DFT results

Cr2Co4GeSi (P4/mmm, No. 123)
functional: PBE
density: 7.96 g/cm³
energy above competing phases: 14 meV/atom
cohesive energy: 4.78 eV/atom
states at Fermi level: 0.62 per eV per atom

Li4Sr3Bi4 (Immm, No. 71)
functional: r²SCAN+rVV10
density: 6.22 g/cm³
energy above competing phases: -3 meV/atom
cohesive energy: 2.95 eV/atom
states at Fermi level: 0.18 per eV per atom

NaBa3Rh (P63/mmc, No. 194)
functional: r²SCAN+rVV10
density: 3.94 g/cm³
energy above competing phases: -14 meV/atom
cohesive energy: 2.88 eV/atom
states at Fermi level: 0.79 per eV per atom

SrMn2O4 (P21/m)
functional: r²SCAN+U+rVV10
density: 4.72 g/cm³
energy above competing phases: 23 meV/atom